Computed values

When the BiO$_{2}$Sm$_{2}$(103) surface in I4/mmm, tetragonal is calculated with DFT (r2SCAN), the r2SCAN E$_{ads}$(H$_{2}$O, molecular) is -0.91 eV.

We ran DFT (r2SCAN) on the Cu$_{4}$Ge$_{2}$Tm(211) surface in P4$_{2}$/mnm, tetragonal and found that its r2SCAN E$_{ads}$(H$_{2}$O, molecular) is -1.15 eV.